Computed values

With r2SCAN+U, we obtain for rhodonite (Mn4CaSi5O15) a single-crystal elastic constant C11 of 201 GPa, a single-crystal elastic constant C12 of 75.9 GPa, a single-crystal elastic constant C13 of 62.8 GPa, a single-crystal elastic constant C22 of 164 GPa, a single-crystal elastic constant C23 of 70.5 GPa and a single-crystal elastic constant C33 of 190 GPa.

With PET-OMAD-S (machine-learned potential), we obtain for cubic ZnMgGe in F-43m a longitudinal sound velocity vl (polycrystalline) of 4.192 km s⁻¹, a transverse wave speed cT in a polycrystalline solid of 2.121 km s⁻¹ and a Debye temperature from elastic constants of 267.9 K.

Calculations on tetragonal In3Fe in P4_2/mnm with r2SCAN meta-GGA (remark: doubtful: a missing or small moment may come from starting with too little spin, or none) yield a lowest q = 0 optical phonon frequency ν_opt (minus sign if imaginary) of 45.08 cm^-1.

Calculations on CaGaO(BO3) in Ccc2 with r2SCAN meta-GGA yield a Fröhlich α (electrons) of 2.44, an electron polaron binding energy Ep of 158 meV, an e⁻ polaron eff. mass of 0.84 m0, a Fröhlich polaron coupling constant for holes of 14.3 and a ⟨ħω_LO⟩ of 62 meV.

With r2SCAN meta-GGA, we obtain for tetragonal SnInHf6 in P4/mmm a formation enthalpy of -0.22 eV per atom.

Calculations on orthorhombic CuPbNaO4 in Imma with r2SCAN shifted to the HSE06 gap yield a calculated absorption onset energy minus bandgap of 0.66 eV, a direct absorption edge (α = 10 μm⁻¹) of 2.38 eV, a direct optical absorption coefficient α at λ = 589 nm of 1.2 per μm and an ideal solar cell efficiency η (thickness L = 0.5 μm, direct absorption) of 14.7 %.

With HSE06 hybrid DFT, we obtain for monoclinic ZnGePAs in Cc a calculated energy gap of 1.61 eV.

Calculations on trigonal ZnHgMg4Te6 in P3m1 with PBEsol+D3 yield a me* of 0.09 m0.

With MACE-MPA-0 (machine-learned potential), we obtain for orthorhombic Al5CuFeLa in Imm2 (+4.5% shear strain between [001] and [010]) a strain energy of 5.128 meV/atom and a shear stress σs of 2.077 GPa.

Calculations on orthorhombic Sr6IrC2N7 in P2_12_12 with HSE06 hybrid DFT yield a highest Ir on-site moment magnitude within atom-centered spheres of 0.76 μB and a highest N on-site moment magnitude within atom-centered spheres of 0.27 μB.

With r2SCAN+rVV10, we obtain for cubic TaC (100) on ferroelectric orthorhombic ZrO2 (100) (remark: this method failed a lab check: work of separation) a work of separation of 2.06 J/m2.

With r2SCAN+rVV10, we obtain for orthorhombic NiLa5Te2 in Pbam an average Bader volume of La of 27.4 Å3, an average Bader volume of Ni of 27.4 Å3 and an average Bader volume of Te of 38.7 Å3.

With r2SCAN meta-GGA, we obtain for tetragonal AlRu2Nb in P4/mmm a unit-cell parameter a of 3.101 Å, a unit cell dimension c of 6.070 Å, a theoretical density of 9.162 g/cc, a mean nearest-neighbour distance of 2.658 Å, a min. Al–1NN distance of 2.649 Å and a maximum distance from Al to its first-shell neighbors of 2.649 Å.

Calculations on tetragonal vanadium monoboride in I4_1/amd (at 10 GPa) with r2SCAN meta-GGA yield an average DOS within approximately ±0.2 eV of the Fermi level of 0.303 states/eV per atom.

Calculations on the (101) surface of Nb2RuPtSn2 in I-42d (ending in NbSn over Pt, NbSn and Ru, from the bulk band edges) with HSE06 hybrid DFT yield a surface electron affinity (EA) of 3.63 eV.

Calculations on Ba2La2ZnW2O12 in R-3 with r2SCAN meta-GGA yield a constant-volume specific heat (Cv, 298 K) of 0.323 kJ/(kg K).